## monoclinic CsTl₂H₃F₆ in C2/m
WC results
conventional cell volume: 484.4 Å³
number of formula units Z: 2

## orthorhombic Nb₁₅Cr in Cmmm
MACE-MPA-0 (machine-learned potential) results
conventional cell volume (32 atoms): 568.6 Å³

## orthorhombic RbAlCl₄ in Pnma
r2SCAN+rVV10 results
cell volume V (24 atoms): 699.4 Å³

## trigonal Zn₆SeS₂Te₃ in P31m
LDA results
cell volume V (12 atoms): 285.5 Å³

## orthorhombic Na₂MnBr₄ in Cmmm
r2SCAN+U+rVV10 results
unit-cell volume: 388.2 Å³
number of atoms in the cell: 14

## monoclinic Fe₂PtCoNi₅ in Cm
GGA-PBEsol results
unit cell volume: 201.1 Å³
number of formula units Z: 2

## tetragonal ScPt₂Sn in P4/mmm
SCAN results
unit cell volume (4 atoms): 69.40 Å³

## orthorhombic Ta₆CN₅ in Amm2
GGA-PBEsol results
volume of the unit cell (24 atoms): 271.8 Å³
volume per atom: 11.32 Å³

## tetragonal Mn₂NiSi in I4̄m2
PET-OMat-S (machine-learned potential) results
unit cell volume (8 atoms): 91.27 Å³

## monoclinic AlGaSe₃ in Cc
HSE results
unit cell volume (20 atoms): 564.2 Å³

## orthorhombic Mg₃V₂O₈ in Cmce
MACE-MPA-0 (machine-learned potential) results
volume of the unit cell: 598.7 Å³
number of atoms in the cell: 52
volume per atom: 11.51 Å³

## Cd2Zn3Se5 in R3m
HSE results
cell volume (hexagonal axes, 30 atoms): 762.4 Å³